Simulation summary

r2SCAN gives ordered ScPt₂Ga₀.₅Al₀.₅ (space group P3̄m1) an energy above hull (E_hull) of 15 meV atom⁻¹, an atomization energy per atom of 5.83 eV per atom, a DOS(EF) of 0.62 per eV per atom, a bare linear specific-heat coefficient γb of 5.84 mJ/(mol K²), a ρ of 11.8 g/cc and an E_form (SOC) of -1.155 eV per atom.
r2SCAN predicts that ordered Fe₃Ge₀.₅Si₀.₅ (space group P4/mmm) has an energy above hull (E_hull) of 8 meV atom⁻¹, an atomization energy per atom of 4.71 eV per atom, a DOS(EF) of 0.39 per eV per atom, a bare linear specific-heat coefficient γb of 3.68 mJ/(mol K²) and a ρ of 7.55 g/cc.
r2SCAN gives Pd3 Pt4 V1 (space group I4/mmm) an energy above hull (E_hull) of 9 meV atom⁻¹, an atomization energy per atom of 5.24 eV per atom, a DOS(EF) of 1.23 per eV per atom, a bare linear specific-heat coefficient γb of 23.20 mJ/(mol K²), a ρ of 16.1 g/cc and an E_form (SOC) of -0.278 eV per atom.
r2SCAN gives C3 Mn2 U2 (space group C2/m) an energy above hull (E_hull) of 0.0 meV atom⁻¹, an atomization energy per atom of 5.98 eV per atom, a DOS(EF) of 0.66 per eV per atom, a bare linear specific-heat coefficient γb of 10.85 mJ/(mol K²), a ρ of 12.16 g/cc and an E_form (SOC) of -0.266 eV per atom.
PBEsol+DMFT gives Al1 Co2 Ir1 Pt2 (space group P4mm) a Sommerfeld constant of 108.54 mJ/(mol K²).
r2SCAN gives Ag1 Al1 Cu1 Mg3 Y3 (space group P6̄) an energy above hull (E_hull) of 18 meV atom⁻¹, an atomization energy per atom of 3.38 eV per atom, a DOS(EF) of 0.72 per eV per atom, a bare linear specific-heat coefficient γb of 15.30 mJ/(mol K²) and a ρ of 4.34 g/cc.
PBEsol+DMFT predicts that Al1 Cu1 Ni1 Ti1 (space group F4̄3m) has a Sommerfeld constant of 5.316 mJ/(mol K²).
PBEsol+DMFT gives Al1 La2 Rh3 (space group R3̄m) a Sommerfeld constant of 5.796 mJ/(mol K²).
r²SCAN+rVV10, harmonic, at constant volume predicts that Cs1 La1 Te2 (space group C2/m) has a CV(298 K) from r2SCAN harmonic phonons of 98.4 J/(mol K).
r2SCAN gives Zr4NiZn3 (space group P4/mmm) an energy above hull (E_hull) of 50 meV atom⁻¹, an atomization energy per atom of 4.28 eV per atom, a DOS(EF) of 0.48 per eV per atom, a bare linear specific-heat coefficient γb of 9.04 mJ/(mol K²) and a ρ of 7.20 g/cc.
r²SCAN+rVV10 gives Cs3Tl2Br5Cl2 (space group I4/mmm) an energy above hull (E_hull) of 50 meV atom⁻¹, an atomization energy per atom of 2.90 eV per atom, a DOS(EF) of 0.17 per eV per atom, a bare linear specific-heat coefficient γb of 4.8 mJ/(mol K²), a ρ of 4.57 g/cc and an E_form (SOC) of -1.455 eV per atom.
r2SCAN predicts that Ba2 Nb15 O32 (space group R3̄) has a heat capacity Cv at 50 K of 137 J/(mol K), a heat capacity Cv at 100 K of 377 J/(mol K), a heat capacity Cv at 200 K of 755 J/(mol K), a heat capacity Cv at 298 K of 951 J/(mol K), a heat capacity Cv at 600 K of 1137 J/(mol K) and a heat capacity Cv at 1000 K of 1191 J/(mol K).
r2SCAN predicts that Zr2Zn2InGa (space group P-6m2) has an energy above hull (E_hull) of 49 meV atom⁻¹, an atomization energy per atom of 3.69 eV per atom, a DOS(EF) of 0.36 per eV per atom, a bare linear specific-heat coefficient γb of 5.16 mJ/(mol K²) and a ρ of 7.53 g/cc.
r²SCAN, harmonic, at constant volume predicts that Al9 Co2 (space group P2₁/c) has a CV(298 K) from r2SCAN harmonic phonons of 240 J/(mol K).
PBEsol+DMFT gives Ir1 Nb4 Ti4 (space group I4/mmm) a Sommerfeld constant of 36.369 mJ/(mol K²).
r²SCAN+rVV10 gives La6 S2 Se3 Te1 (space group C2/m) an energy above hull (E_hull) of 32 meV atom⁻¹, an atomization energy per atom of 5.75 eV per atom, a DOS(EF) of 0.58 per eV per atom, a bare linear specific-heat coefficient γb of 16.3 mJ/(mol K²), a ρ of 6.22 g/cc and an E_form (SOC) of -2.234 eV per atom.